Q: What does r2SCAN give for orthorhombic ScY2SbO7 (Imma, orthorhombic) (at 300 K)?
A: The frequency at which the normalised accumulated lattice thermal conductivity for 100 nm crystallites reaches 50% is 84 cm-1 and the frequency at which the normalised accumulated lattice thermal conductivity for 100 nm crystallites reaches 90% is 408 cm-1.